- Na3POS3 (space group Cmc21), at 300 K: r2SCAN frequency below which heat is carried in 100 nm grains (50%) 47 cm-1, frequency below which heat is carried in 100 nm grains (90%) 538 cm-1